1. AlGa₂Ni₄Sc in No. 166: DFT (r2SCAN) shear modulus 54.8 GPa, Young's modulus 147 GPa, Poisson ratio 0.34, density 7.31 g/cm³, hydrostatic bulk modulus 150 GPa, universal anisotropy index 1.6
2. HfZrB4 in P6/mmm: HISS volume 9.9 Å³ per atom
3. LuTaO4 in Cmc21, +3% uniaxial strain along [001]: DFT (r2SCAN) longest distance from Ta to its first shell of neighbours 2.166 Å, mean transverse strain -0.651 %
4. Au₃CuSb₈ in No. 12: DFT (PBEsol) bulk modulus 82 GPa